Computed values

compound, space group, method, direct exciton binding energy including phonon screening [eV], direct-exciton radius r_exc including lattice polarization [angstrom]
ordered ZnTe0.5S0.5, "I-42d, #122", "Pollmann-Büttner model on r2SCAN+rVV10, with the ions' screening", 0.0171, 41.9